PdSiZr4 (space group #124) by r²SCAN => plasma frequency 2.47 eV, r.m.s. Fermi speed 2.65 ×10⁵ m/s, bulk resistivity × electron mean free path 23.3 ×10⁻¹⁶ Ω m², ħω_p,min 2.03 eV, highest plasma frequency ωp in any direction 3.18 eV, electrical resistivity times electron mean free path (ρ·λ) for transport along the best axis 16.0 ×10⁻¹⁶ Ω m²
Bi2Ni3Se2 (space group #199) by r²SCAN => unit-cell parameter a 8.158 Å